## SrAgSn4 (space group P21/m, No. 11)
r²SCAN results
Ag 4d orbital occupancy per atom: 9.8
occupied Ag 4d band centre relative to E_F: -5.63 eV
Sn 5s orbital occupancy per atom: 1.7
occupied Sn 5s band centre relative to E_F: -7.03 eV
Sn 5p orbital occupancy per atom: 2.7
occupied Sn 5p band centre relative to E_F: -2.94 eV

## LaPt3 (space group R-3m)
r²SCAN results
La 5d orbital occupancy per atom: 2.1
occupied La 5d band centre relative to E_F: -3.40 eV
La 4f orbital occupancy per atom: 0.2
occupied La 4f band centre relative to E_F: -2.46 eV
Pt 5d orbital occupancy per atom: 8.9
occupied Pt 5d band centre relative to E_F: -3.38 eV

## BaMg2Sn2O7 (space group I4/mmm, No. 139)
r²SCAN results
O 2p orbital occupancy per atom: 5.2
normalized first moment of the occupied O 2p projected density of states about the VBM: -2.33 eV

## La3Ni2Cu2Ge2Si2 (space group Immm)
r²SCAN results
La 5d orbital occupancy per atom: 2.2
occupied La 5d band centre relative to E_F: -2.46 eV
La 4f orbital occupancy per atom: 0.2
occupied La 4f band centre relative to E_F: -1.59 eV
Ni 3d orbital occupancy per atom: 8.9
occupied Ni 3d band centre relative to E_F: -1.69 eV

## Y2SnTe (space group R-3m, No. 166)
r2SCAN+rVV10 results
Te 5s orbital occupancy per atom: 1.7
occupied Te 5s band centre relative to E_F: -12.05 eV
Te 5p orbital occupancy per atom: 4.6
occupied Te 5p band centre relative to E_F: -3.72 eV

## La6Te3SeS2 (space group C2/m, No. 12)
r2SCAN+rVV10 results
La 5d orbital occupancy per atom: 2.2
La 4f orbital occupancy per atom: 0.2
occupied La 4f band centre relative to E_F: -2.28 eV
Te 5s orbital occupancy per atom: 1.6
occupied Te 5s band centre relative to E_F: -12.06 eV
Te 5p orbital occupancy per atom: 4.4

## Sr3AgBiO6 (space group R-3c)
r²SCAN results
O 2p orbital occupancy per atom: 5.2
normalized first moment of the occupied O 2p projected density of states about the VBM: -2.04 eV

## Zr4CuAl2 (space group I4mm, No. 107)
r²SCAN results
Zr 4d orbital occupancy per atom: 3.2
occupied Zr 4d band centre relative to E_F: -1.72 eV
Cu 3d orbital occupancy per atom: 9.6
occupied Cu 3d band centre relative to E_F: -3.47 eV
Al 3p orbital occupancy per atom: 2.2
occupied Al 3p band centre relative to E_F: -2.71 eV